Crystal, Symmetry, Method, Result
Chevrel-phase MgMo3Se4, P-1, r²SCAN, conventional cell volume 334.4 Å³; number of formula units Z 2
tetragonal ordered Sc0.2Ga0.8N, I-4m2, GGA-PBEsol, conventional cell volume 238.4 Å³; number of atoms in the cell 20
monoclinic Ge4SiSe6, Cc, r2SCAN+rVV10, conventional cell volume (Z = 4) 1203 Å³
Ba5Sb8S17, C2/c, r2SCAN+rVV10, conventional cell volume (120 atoms) 3310 Å³
orthorhombic Ca7SnGe2N2, Cmmm, r²SCAN, conventional cell volume 547.9 Å³; number of formula units Z 2
Hf2PtS2Se4, Cm, r2SCAN+D3(BJ), conventional cell volume 417.6 Å³; number of atoms in the cell 18
hexagonal LuCuSi, P6_3mc, GGA-PBEsol, conventional cell volume (6 atoms) 99.78 Å³
monoclinic Ti5Pd3Si8, Pm, GGA-PBE, conventional cell volume (Z = 1) 240.4 Å³; volume per atom 15.03 Å³
Hf4AlC2, Cmcm, r²SCAN, conventional cell volume (28 atoms) 446.6 Å³
rhombohedral Al4PAs3, R3m, LDA, conventional cell volume (hexagonal axes) 529.1 Å³; number of formula units Z 3; volume per atom 22.05 Å³
trigonal BaMgZnSb2, P3m1, r²SCAN, conventional cell volume (Z = 1) 153.8 Å³
monoclinic KYbBr3, Cm, r2SCAN+rVV10, conventional cell volume 359.2 Å³; number of formula units Z 2
CsCl, Cmmm, GGA-PBE, conventional cell volume (Z = 20) 3073 Å³
hexagonal SrCl2 (strontium chloride), P6_3/mmc, r2SCAN+D3(BJ), conventional cell volume 147.1 Å³; number of atoms in the cell 6
rhombohedral SnC7, R3, r²SCAN, conventional cell volume (hexagonal axes) 187.6 Å³; number of formula units Z 3; volume per atom 7.816 Å³
orthorhombic CaNiPt2Al2, Cmmm, MACE-MPA-0 (machine-learned potential), conventional cell volume 204.3 Å³; number of formula units Z 2; volume per atom 17.02 Å³
AlB5As6, P-6m2, PBE+D3(BJ), conventional cell volume 229.1 Å³; number of atoms in the cell 12; volume per atom 19.09 Å³
K2CuHgSiAs3, Pm, r2SCAN+rVV10, conventional cell volume (8 atoms) 232.6 Å³
trigonal ordered GaTe0.25Se0.75, P3m1, PBE+D3(BJ), conventional cell volume (16 atoms) 414.7 Å³
rhombohedral AlInGa2O6, R3, GGA-PBE, conventional cell volume (hexagonal axes) 318.0 Å³; number of formula units Z 3; volume per atom 10.60 Å³
orthorhombic Fr2FeS2, Ibam, r2SCAN+rVV10, conventional cell volume 650.2 Å³; number of atoms in the cell 20
RbCuTaN2, P-4m2, SevenNet-l3i5 (machine-learned potential), conventional cell volume (5 atoms) 91.69 Å³
orthorhombic Nb4MnFe5Al2, Amm2, PET-OMat-S (machine-learned potential), conventional cell volume 330.5 Å³; number of formula units Z 2
orthorhombic AlInSbBi, Pmm2, r2SCAN+SOC, conventional cell volume 134.9 Å³; number of formula units Z 1